Computed values

* orthorhombic B$_{4}$Mn$_{2}$Ta (Immm, No. 71): r²SCAN field gradient Vzz (Ta) -9.33 ×10²¹ V/m², field gradient's asymmetry (Ta) 0.61, quadrupole coupling size (Ta) 715 MHz, highest NQR line (Ta) 147 MHz, field gradient Vzz (Mn) -2.66 ×10²¹ V/m², field gradient's asymmetry (Mn) 0.53
* HfTiSn (P-62m): r²SCAN reflectance (450 nm) 45 %, reflectance (550 nm) 41 %, reflectance (633 nm) 56 %, reflectance (650 nm) 58 %
* triclinic C$_{18}$H$_{12}$Lu$_{2}$O$_{14}$ (P-1, No. 2), O vacancy (VO), site 2i at 0.36 0.55 0.33, in equilibrium with the phases into which the crystal would decompose: r2SCAN+rVV10 with HSE06 band edges formation energy with Fermi level at valence band top (charge +2) -1.56 eV, formation energy with Fermi level at valence band top (charge 0) 1.83 eV, formation energy with Fermi level at valence band top (charge -1) 6.33 eV
* SrAg2Zn9 (R-3m): r²SCAN unscreened plasma energy of free electrons 3.91 eV, least unscreened plasma energy over polarisations 3.49 eV, lowest plasmon 11.36 eV, plasmonic quality −ε1/ε2 at 633 nm 0.24, sunlight absorbed by an opaque piece 32 %, daylight through a 10 nm film 14 %
* cubic zirconium trialuminide (ZrAl$_{3}$) (Pm-3m, No. 221), at 12 GPa: LDA density of states within about 0.2 eV of the Fermi level 0.403 states/eV per atom, mean Fermi velocity 7.859 10⁵ m/s
* tetragonal IrRu$_{2}$Si$_{3}$ (P4/mmm, No. 123): r²SCAN volume 12.7 Å³ per atom
* monoclinic Mg$_{2}$MoNa$_{3}$O$_{6}$ (C2/m, No. 12): r2SCAN+U energy above hull 12 meV/atom, density 3.96 g/cm³
* K2ZrF6 (Cmcm): r²SCAN (remark: has imaginary modes) most imaginary phonon frequency -36 cm-1, highest phonon frequency 565 cm-1, highest longitudinal phonon frequency at gamma 564 cm-1